At the GGA-PBEsol level, CoMn2VO6 (R3) (remark: doubtful) shows a bulk modulus B$_0$ of 172 GPa.
According to r2SCAN meta-GGA, tetragonal Sc$_2$MgHf (P4/mmm) has a bulk modulus B$_0$ of 63 GPa.
At the r2SCAN meta-GGA level, orthorhombic Y$_{12}$Co$_5$In (Immm) shows a bulk modulus B$_0$ of 55 GPa.
According to MACE-MPA-0 (machine-learned potential), tetragonal YAuO (P4/nmm) has a bulk modulus B$_0$ of 96 GPa.
According to r²SCAN+rVV10, monoclinic BaPdZrTe$_3$ (P2$_1$/m) has a bulk modulus B$_0$ of 49 GPa.
According to r2SCAN meta-GGA, tetragonal Ni$_3$Pt$_4$Cu (P4/mmm) (remark: doubtful) has a bulk modulus B$_0$ of 228 GPa.
At the r2SCAN meta-GGA level, hexagonal Sr$_3$Ga$_2$Al$_3$ (P6$_3$/mmc) shows a bulk modulus B$_0$ of 45 GPa.
According to r2SCAN meta-GGA, orthorhombic ErMnSi (Pnma) has a bulk modulus B$_0$ of 89 GPa.
According to r2SCAN meta-GGA, Ba8Sc2Cr4Hf5Ge2V2O20 (P4/mmm) has a bulk modulus B$_0$ of 121 GPa.
According to GGA-PBEsol, tetragonal LiAgB$_2$S$_4$ (I$\bar{4}$) has a bulk modulus B$_0$ of 89 GPa.
According to r²SCAN+rVV10, CrSeAt (Pmmn) has a bulk modulus B$_0$ of 29 GPa.
According to r²SCAN+rVV10, trigonal CsInZr$_6$F$_{26}$ (P3m1) has a bulk modulus B$_0$ of 45 GPa.